Computed values

Mg2TiO4 in P-3m1, No. 164 by CAM-B3LYP => cell volume V (Z = 2) 158.0 Å³, volume per atom 11.29 Å³
Zn2CdHg3O6 in P1, No. 1 by PBEsol => unit-cell volume (12 atoms) 180.2 Å³
Ca2MnPuO6 in R-3 by r2SCAN+U => cell volume V (hexagonal axes) 378.0 Å³, number of formula units Z 3
Hf2TiVO8 in Pmm2 by SevenNet-l3i5 (machine-learned potential) => volume of the conventional unit cell 154.8 Å³, number of formula units Z 1
B2 MgSc in Pm-3m by optB88-vdW => unit cell volume 46.38 Å³, number of formula units Z 1
La2AgSi in Fm-3m, No. 225 by MS-PBEl => cell volume V 423.4 Å³, number of formula units Z 4, volume per atom 26.46 Å³
spinel CdGa2O4 in Fd-3m by r2SCAN => volume of the conventional unit cell 639.1 Å³, number of atoms in the cell 56, volume per atom 11.41 Å³
Sc2GaN3 in P3m1, No. 156 by PBEsol => unit cell volume (6 atoms) 79.56 Å³
MnPt2Al in Cmmm, No. 65 by rVV10 (remark: not the ground state) => volume of the conventional unit cell 120.4 Å³, number of formula units Z 2, volume per atom 15.05 Å³
δ-Ni2Al3 in P-3m1, No. 164 by r2SCAN => unit cell volume 67.60 Å³, number of atoms in the cell 5
CaPbS2 in R-3m, No. 166 by SevenNet-0 (machine-learned potential) => conventional cell volume (hexagonal axes, 12 atoms) 304.5 Å³, volume per atom 25.37 Å³
NaLi2Bi3S6 in C2/m by r2SCAN => unit cell volume (Z = 2) 537.6 Å³
AcThO2N in P3m1, No. 156 by r2SCAN => unit cell volume (5 atoms) 86.15 Å³
Ca2Cd2SiGe in Imma, No. 74 by r2SCAN+D3(BJ)-ATM => conventional cell volume (24 atoms) 553.9 Å³, volume per atom 23.08 Å³
AgAsO3 in R-3c, No. 167 by r2SCAN => conventional cell volume (hexagonal axes, Z = 6) 449.9 Å³
Y4InSe3 in I4/mmm by r2SCAN => conventional cell volume (Z = 2) 409.1 Å³
Hf5CrN6 in C2/m, No. 12 by PBEsol (remark: not the ground state) => unit-cell volume 264.0 Å³, number of formula units Z 2, volume per atom 11.00 Å³
Li3Al3SiTe4Se4 in P2 by r2SCAN+rVV10 => volume of the unit cell (15 atoms) 402.4 Å³
Co5Ga6 in Immm, No. 71 by MACE-MPA-0 (machine-learned potential) => unit-cell volume (22 atoms) 280.3 Å³, volume per atom 12.74 Å³
monoclinic Ga2O3 by LDA => cell volume (20 atoms) 205.5 Å³, volume per atom 10.27 Å³
GaAl3P2As2 in P3m1, No. 156 by GFN1-xTB (tight binding) => volume of the unit cell 175.0 Å³, number of atoms in the cell 8
Ba2ZnWO6 in Fm-3m by BLYP => volume of the unit cell (Z = 4) 572.8 Å³
Ge2CdS2Te in P3m1 by PET-OMAD-S (machine-learned potential) => unit-cell volume (6 atoms) 129.6 Å³
nickeline (NiAs) by r2SCAN => conventional cell volume (4 atoms) 56.28 Å³, volume per atom 14.07 Å³
In7P5Sb2 in R3m, No. 160 by PET-OMat-S (machine-learned potential) => cell volume (hexagonal axes, Z = 3) 1223 Å³, volume per atom 29.12 Å³
ScMnSi in P4/nmm, No. 129 by LDA => unit-cell volume (Z = 2) 89.59 Å³
Co4PtNi in Pmm2, No. 25 by HSE12 (remark: doubtful: the cell isn't fully relaxed) => unit-cell volume (Z = 1) 76.97 Å³
Sb in P4/mmm, No. 123 by PBEsol => unit cell volume (1 atom) 28.68 Å³
hcp Cd in P63/mmc, No. 194 by PBEsol => conventional cell volume (2 atoms) 42.36 Å³, volume per atom 21.18 Å³
wollastonite-2M (CaSiO3) by r2SCAN0 => conventional cell volume 785.4 Å³, number of atoms in the cell 60, volume per atom 13.09 Å³
zinc-blende CdSe in F-43m by r2SCAN+D4 => unit cell volume 228.2 Å³, number of atoms in the cell 8
PbCaF4 in I41/amd by HSE06 => conventional cell volume 373.6 Å³, number of formula units Z 4, volume per atom 15.57 Å³